DFT results

We ran DFT (r2SCAN) on trigonal TlCrOsO₆ (space group P312) and found that its total spin moment is 0.00 μB per formula unit.

When trigonal La₂Mg₃Bi₄ (space group P3̄m1) is calculated with DFT (PBE), the net magnetic moment is 0.00 μB per formula unit.